| crystal | space group | theory | result |
|---|---|---|---|
| Be3N2 | Pn-3m | r²SCAN | unit cell volume (Z = 2) 66.50 Å³ |
| Hg6SSe5 | P3m1 | Stillinger-Weber (force field) | unit cell volume 331.3 Å³; number of formula units Z 1; volume per atom 27.61 Å³ |
| CoPS3 | C2/m | rev-vdW-DF2 | unit-cell volume 346.5 Å³; number of formula units Z 4; volume per atom 17.32 Å³ |
| Cu2ZnCl4 | P-42m | r²SCAN | unit-cell volume (Z = 1) 150.2 Å³ |
| Mg2CdZnO4 | P3m1 | LDA | conventional cell volume 98.95 Å³; number of atoms in the cell 8 |
| Mg8Pt4Pd2ZnCu | P2/m | r²SCAN | conventional cell volume (Z = 1) 250.4 Å³; volume per atom 15.65 Å³ |
| LaHfIr2 | P4/mmm | GGA-PBEsol | volume of the unit cell 77.34 Å³; number of formula units Z 1 |
| AuScZn2 | Fm-3m | SevenNet-l3i5 (machine-learned potential) | unit cell volume 267.1 Å³; number of formula units Z 4 |